{"formula": "IrCu₃ intermetallic", "sg": "Pmmm, No. 47", "xc": "OFR2", "cell volume V (Z = 1) [Å³]": 48.90}
{"formula": "In₂Ge₃Se₂Cl₂", "sg": "P3̄m1, No. 164", "xc": "r²SCAN+rVV10", "cell volume V [Å³]": 240.7, "number of formula units Z": 1, "volume per atom [Å³]": 26.74}
{"formula": "Ta₂CrIr intermetallic", "sg": "P4/mmm, No. 123", "xc": "DFT-LDA", "unit cell volume [Å³]": 59.37, "number of formula units Z": 1, "volume per atom [Å³]": 14.84}
{"formula": "Sr2LaNbO6", "sg": "P4/mmm", "xc": "GGA-PBE", "conventional cell volume [Å³]": 164.7, "number of formula units Z": 1, "volume per atom [Å³]": 16.47}
{"formula": "hexagonal niobium disilicide", "xc": "optB88-vdW", "unit cell volume [Å³]": 134.5, "number of atoms in the cell": 9, "volume per atom [Å³]": 14.94}
{"formula": "PbBr₂ (lead bromide)", "sg": "Fm3̄m, No. 225", "xc": "vdW-DF-cx", "cell volume V [Å³]": 388.8, "number of atoms in the cell": 12}
{"formula": "Ga2PAs", "sg": "P3m1", "xc": "r²SCAN", "volume of the conventional unit cell [Å³]": 85.86, "number of formula units Z": 1}
{"formula": "beta-tungsten monoboride", "xc": "optB88-vdW", "cell volume V [Å³]": 83.84, "number of formula units Z": 4}
{"formula": "RbTaOCl₄", "sg": "Pmn2₁, No. 31", "xc": "r²SCAN+rVV10", "cell volume (Z = 2) [Å³]": 340.2, "volume per atom [Å³]": 24.30}
{"formula": "InClBr₂", "sg": "Cm, No. 8", "xc": "HSE06+D3", "unit cell volume [Å³]": 496.2, "number of formula units Z": 4, "volume per atom [Å³]": 31.01}
{"formula": "thallium mercury fluoride TlHgF₃", "sg": "Pm3̄m, No. 221", "xc": "GGA-PBEsol", "remark": "doubtful: two programs disagree under PBEsol", "unit cell volume [Å³]": 92.50, "number of atoms in the cell": 5}
{"formula": "TiMo₂Al intermetallic", "sg": "P4/mmm, No. 123", "xc": "r²SCAN", "unit cell volume [Å³]": 62.91, "number of formula units Z": 1, "volume per atom [Å³]": 15.73}
{"formula": "protactinium tin antimonide Pa₂SnSb₃", "sg": "P4̄m2, No. 115", "xc": "r²SCAN", "unit cell volume (Z = 1) [Å³]": 163.6}
{"formula": "ReAu₁₁Bi₆Sb₁₂Te₆", "sg": "P3̄, No. 147", "xc": "r²SCAN", "unit-cell volume (Z = 1) [Å³]": 951.5}
{"formula": "Rh₃Ag₂ intermetallic", "sg": "R3̄m, No. 166", "xc": "SevenNet-l3i5 (machine-learned potential)", "cell volume (hexagonal axes, Z = 3) [Å³]": 235.1}
{"formula": "Al₃PAs₂", "sg": "Imm2, No. 44", "xc": "PET-OMAD-S (machine-learned potential)", "unit cell volume (Z = 2) [Å³]": 264.3}
{"formula": "Sm4Mg3Co2", "sg": "P2/m", "xc": "r²SCAN", "conventional cell volume [Å³]": 226.3, "number of atoms in the cell": 9, "volume per atom [Å³]": 25.14}
{"formula": "nickel palladium gallium telluride Ni₅PdGaTe₂", "sg": "I4mm, No. 107", "xc": "GGA-PBEsol", "cell volume (18 atoms) [Å³]": 271.6}
{"formula": "Ti₃NbIn intermetallic", "sg": "Cmcm, No. 63", "xc": "r²SCAN", "unit cell volume (Z = 4) [Å³]": 367.6}
{"formula": "BaSrBiTaO₆", "sg": "Pc, No. 7", "xc": "r²SCAN", "cell volume V [Å³]": 306.0, "number of atoms in the cell": 20}
{"formula": "radium thorium oxide RaThO₃", "sg": "Pm3̄m, No. 221", "xc": "r²SCAN+rVV10", "volume of the conventional unit cell [Å³]": 96.20, "number of atoms in the cell": 5}
{"formula": "TiVCr", "sg": "Imma", "xc": "GGA-PBEsol", "volume of the unit cell [Å³]": 164.3, "number of formula units Z": 4}
{"formula": "Ba₅SrPbSnO₂", "sg": "P4/mmm, No. 123", "xc": "DFT-LDA", "cell volume V (Z = 1) [Å³]": 300.0}
{"formula": "LuSi₂TaO₈", "sg": "I4̄, No. 82", "xc": "r²SCAN+rVV10", "unit cell volume [Å³]": 232.5, "number of formula units Z": 2, "volume per atom [Å³]": 9.687}